Simulation summary

r²SCAN gives Ca2Pt3Cu in P63/mmc a mean Bader charge on calcium atoms of 1.38 e, a mean Bader charge on platinum atoms of -0.95 e and a mean Bader charge on copper atoms of 0.07 e.

r²SCAN predicts that intermetallic TaMnRu2 in Fm-3m has a mean Bader charge on tantalum atoms of 1.31 e, a mean Bader charge on manganese atoms of 0.70 e and a mean Bader charge on ruthenium atoms of -1.01 e.

r²SCAN predicts that intermetallic V2Ni9Pd in P4/mmm has a mean Bader charge on vanadium atoms of 1.16 e, a mean Bader charge on nickel atoms of -0.21 e and a mean Bader charge on palladium atoms of -0.40 e.

r²SCAN+U predicts that CrGeNbO6 in P42nm has a mean Bader charge on chromium atoms of 1.93 e, a mean Bader charge on germanium atoms of 2.58 e, a mean Bader charge on niobium atoms of 2.92 e and a mean Bader charge on oxygen atoms of -1.24 e.